Simulation summary

compound  symmetry  theory  RPA equilibrium volume [A^3/atom]
P2-NaCoO2  P63/mmc  the RPA on the volume (on PBEsol's orbitals)  9.62